r2SCAN+rVV10 run on U3BiN (space group Pm-3m) finished: unit-cell volume = 113.7 Å³, number of formula units Z = 1, volume per atom = 22.73 Å³